DFT results

V<sub>2</sub>NiSi<sub>2</sub> [No. 71]; r2SCAN; conventional cell volume (10 atoms) 124.7 Å³; volume per atom 12.47 Å³
TiIrSi<sub>2</sub> [No. 11]; PBEsol; unit cell volume 111.6 Å³; number of atoms in the cell 8
MgMnTeSe [Pmm2]; r2SCAN; unit cell volume 116.9 Å³; number of formula units Z 1
CaY<sub>5</sub>As<sub>4</sub> [No. 166]; r2SCAN; volume of the unit cell (hexagonal axes) 855.6 Å³; number of atoms in the cell 30; volume per atom 28.52 Å³